Computed values

ordered In0.5Ga0.5Te (No. 187)
functional: PBE+D3(BJ)
unit cell volume (8 atoms): 258.4 Å³